Formula; Space group; Functional; Cell volume [Å³]; Number of atoms in the cell
RbKNa; P4/nmm; vdW-DF3-opt2; 393.9; 6